Calculated properties

MoSi (space group P4/nmm) by PBEsol+DMFT -> Sommerfeld coefficient γ 1.532 mJ/(mol K²)
Mn (space group P63/mmc) by PBEsol+DMFT -> Sommerfeld coefficient γ 4.171 mJ/(mol K²); vs measured: Mn (phase not stated): Sommerfeld coefficient = 13.8 mJ/(mol K²) (2 to 4 K)
AgNi7 (space group Fm-3m), constrained to the Pd7Ag lattice by PBEsol+DMFT -> Sommerfeld coefficient γ 512.16 mJ/(mol K²)
ReMo2S3Se3 (space group Cm) by PBEsol+DMFT -> Sommerfeld coefficient γ 9.918 mJ/(mol K²)